Simulation summary

DFT-HSE06 gives orthorhombic NH$_4$TiOF$_3$ (Pma2, No. 28) an optical permittivity ε$_{opt}$ of 2.96, an optical index n of 1.72, a n$_{max}$ − n$_{min}$ of 0.394, a reflectivity below the band gap of 0.070 and an α$_e$ of 8.32 Å³ per formula unit.